Calculated properties

We ran PBEsol on PdGaTe4 (P-1) and found that its cell volume V is 149.1 Å³, its number of formula units Z is 1 and its volume per atom is 24.85 Å³. We ran HSE06 on Cr2GdGe2 (I4/mmm) and found that its volume of the conventional unit cell is 188.4 Å³ and its number of atoms in the cell is 10. When ZrCu (P4/nmm) is calculated with MEAM (force field), the cell volume (Z = 2) is 68.97 Å³. We ran PBE on Pt2TmB (P6222) and found that its conventional cell volume is 193.8 Å³ and its number of formula units Z is 3. When TiNb2TaC4 (P2/m) is calculated with r2SCAN+rVV10, the unit cell volume is 87.19 Å³ and the number of formula units Z is 1. When spinel Fe2MnO4 is calculated with B3LYP, the cell volume V is 629.4 Å³, the number of atoms in the cell is 56 and the volume per atom is 11.24 Å³. We ran PBEsol on AlAg (Pm) and found that its conventional cell volume (8 atoms) is 129.6 Å³. We ran r2SCANh on MnSr16Ge15O48 (Fm-3m) and found that its cell volume V (320 atoms) is 3482 Å³. When TlTcH2Cl8 (C2/m) is calculated with r2SCAN+rVV10, the unit-cell volume is 561.8 Å³ and the number of formula units Z is 2. We ran PBEsol on GeSiN2O (Cc) and found that its conventional cell volume (20 atoms) is 257.6 Å³. We ran r2SCAN on IrOs3B4 (Amm2) and found that its unit cell volume is 166.2 Å³, its number of formula units Z is 2 and its volume per atom is 10.39 Å³. When PbMnAs (P4/nmm) is calculated with r2SCAN, the volume of the unit cell (6 atoms) is 139.7 Å³. We ran r2SCAN on RhLiAs (P4/nmm) and found that its unit-cell volume (Z = 2) is 96.24 Å³. When Hg2Mg3Se5 (I-4m2) is calculated with r2SCAN, the cell volume V is 551.2 Å³ and the number of formula units Z is 2. We ran PET-OMAD-S (machine-learned potential) on Si3Ge7 (R3m) and found that its volume of the conventional unit cell (hexagonal axes, 30 atoms) is 654.4 Å³. We ran r2SCAN+U on NiLiO2 (C2/m) and found that its unit cell volume is 66.96 Å³ and its number of atoms in the cell is 8. We ran GFN1-xTB (tight binding) on CuPt-ordered AlGaAs2 and found that its cell volume (hexagonal axes, 12 atoms) is 273.8 Å³ and its volume per atom is 22.82 Å³. When Ti3PtCo2 (P4/mmm) is calculated with PET-OMat-S (machine-learned potential), the unit cell volume is 83.66 Å³ and the number of formula units Z is 1. We ran BEEF-vdW on CuRhHfSi2 (I-4m2) and found that its cell volume V (10 atoms) is 148.3 Å³. We ran PBEsol on TlMn2V (Fm-3m) (remark: doubtful) and found that its cell volume (Z = 4) is 237.0 Å³. When Sc2Zn3Si (Fmmm) is calculated with PBEsol, the unit cell volume (48 atoms) is 783.7 Å³. We ran AM05 on CoYLa (Immm) and found that its unit cell volume is 296.3 Å³ and its number of formula units Z is 4. When Ga2TeS (R-3m) is calculated with MACE-MPA-0 (machine-learned potential), the conventional cell volume (hexagonal axes, 12 atoms) is 270.5 Å³. When Na2Cs2OBr2 (I4/mmm) is calculated with PBE+D3(BJ), the volume of the unit cell is 505.4 Å³, the number of atoms in the cell is 14 and the volume per atom is 36.10 Å³. We ran PBEsol on BiHfLaO6 (P312) and found that its unit cell volume (9 atoms) is 134.8 Å³ and its volume per atom is 14.98 Å³. We ran PET-OMat-S (machine-learned potential) on GaAl2P3 (Cm) and found that its unit cell volume is 501.2 Å³ and its number of formula units Z is 4. When Ga3AlMg2O8 (R-3m) is calculated with PBEsol, the unit cell volume (hexagonal axes) is 429.2 Å³ and the number of formula units Z is 3. We ran r2SCAN on In3Pd2Ba (Cmcm) and found that its unit cell volume is 579.8 Å³, its number of formula units Z is 4 and its volume per atom is 24.16 Å³. We ran GFN1-xTB (tight binding) on Ga8P6AsSb (Cm) and found that its cell volume V is 748.2 Å³ and its number of formula units Z is 2. When NbMo3S2Se6 (P3m1) is calculated with rVV10, the unit cell volume is 251.5 Å³ and the number of atoms in the cell is 12. We ran SevenNet-0 (machine-learned potential) on Hg3PbTe4 (I-42m) and found that its cell volume is 634.4 Å³ and its number of atoms in the cell is 16. We ran r2SCAN+rVV10 on Na3H2At (I4/mmm) and found that its cell volume (Z = 2) is 247.3 Å³.